Computed values

At the r²SCAN level, InBiSeS2 [Pnma] shows a formation energy from the elements of -0.57 eV atom⁻¹.
According to HSE06, the (11-20) surface of La3Pd2Ag [R-3c] (3.8 Å film) (remark: doubtful: it includes the strain energy of another functional's geometry) has a surface energy γ of 0.88 J m-2.
According to r²SCAN, GaCd2CuSe4 [I-4] has a harmonic mean of the directional hole effective masses of 0.212 m_e.
According to r²SCAN, AuK2F [R-3m] has a harmonic mean of the directional hole effective masses of 1.623 m_e.
At the r2SCAN+rVV10 level, non-crystalline Sb0.38Se0.38Te0.24 (remark: a learned potential made the glass) shows a density ρ of 5.467 g/cm³, a Young's modulus of 19.754 GPa, an average bond length d_avg of 2.736 angstrom and a per-atom formation energy of -0.115 eV atom⁻¹.
At the r²SCAN level, LiPH2Se2 [C2/m] shows a B0 of 10 GPa.
At the r²SCAN level, the (10-10) surface of MgLaNi2As2 [P-3m1] (10.7 Å film) shows a WF of 4.50 eV.
At the r²SCAN level, inverse perovskite InLa3O shows a formation energy from the elements of -1.63 eV atom⁻¹.
At the r²SCAN level, BiAu [Cmcm] shows a zz component of the Bi electric-field-gradient tensor in its principal axis system of -8.22 ×10²¹ V/m², a η of the EFG at Bi of 0.06, a magnitude of the Bi quadrupole coupling constant of 83.9 MHz and a highest-frequency Bi NQR line of 14.0 MHz.
At the LAK level, CdLa3O4 [Pm-3m] shows a density of electronic states g(E) within roughly 0.4 eV on either side of the Fermi level of 0.376 states/eV per atom.
According to r²SCAN, IrRhCa2O6 [C2/m] has a density ρ of 6.98 g/cm³, an atomisation energy per atom of 5.28 eV atom⁻¹ and a density of states at the Fermi level of 0.24 per eV per atom.
According to r²SCAN, Sr2InAlO5 [Cmc21] has an elastic constant C44 of 60.2 GPa, an elastic constant C55 of 60.1 GPa and an elastic constant C66 of 72.2 GPa.
At the r2SCAN+rVV10 level, Sc5Hf6B10C6 [P-3m1] shows a B0 of 214 GPa.
According to r2SCAN with HSE06 band edges, antisite Sr on the Hf sublattice in Hf3Sr2O8 [C2/m] (site 4h at 0 0.26 0.5) has a ZPL energy for electron capture by the -1 charge state of 4.23 eV, a Franck-Condon shift dFC for capture of an electron by a center of charge -1 of 1.28 eV, an avg. phonon energy (e⁻ capture at q = -1) of 46 meV, a lower limit of the Huang-Rhys parameter for electron capture at q = -1 of 27.7, a classical electron capture barrier for charge state -1 of 1.70 eV and a luminescence peak if a centre of charge -1 captures an electron radiatively of 2.95 eV.
According to r²SCAN, Au5GeSb4 [I4/mmm] has a Fermi-level density of states g(EF) in the presence of SOC of 0.46 per eV per atom.
At the r²SCAN level, TiMo2NbC2 [Pm] shows a cell volume per atom of 12.9 Å3/atom.